DFT results

crystal; symmetry; functional; highest e31,f under substrate clamping [C/m²]; highest piezoelectric harvester figure of merit [GPa]
Ag2GeSiS4; Pmn21; DFT (r2SCAN); 0.74; 2.1